{"compound": "Zn2CaAs2", "space_group": "P-3m1, trigonal", "system": "(10-11) facet, outermost layer Zn, subsurface As, from the bulk band edges", "method": "DFT-HSE06", "surface ionization energy [eV]": 4.07}